Computed values

Compound  Space group  Theory  Result
CuCdInS3  Cm  DFT (PBEsol)  cell volume V 264.1 Å³; number of formula units Z 2
GaAl4P5  I-4  DFT (PBE)  volume of the conventional unit cell 417.3 Å³; number of atoms in the cell 20